Simulation summary

compound & space group & theory & result \\
\hline
barium lanthanum manganese nitride BaLa$_2$MnN$_4$ & Cmcm, no. 63 & r2SCAN meta-GGA & energy above hull 52 meV/atom; cohesive energy 5.16 eV/atom; states at Fermi level 0.12 per eV per atom; unenhanced Sommerfeld coefficient 2.24 mJ/(mol K²); density 6.16 g/cm³ \\
Co$_5$Ni$_5$Pt$_2$ intermetallic & C2/m, no. 12 & r2SCAN meta-GGA & energy above hull 40 meV/atom; cohesive energy 4.90 eV/atom; states at Fermi level 0.64 per eV per atom; unenhanced Sommerfeld coefficient 18.1 mJ/(mol K²); density 11.72 g/cm³; formation energy with spin-orbit coupling -0.040 eV/atom \\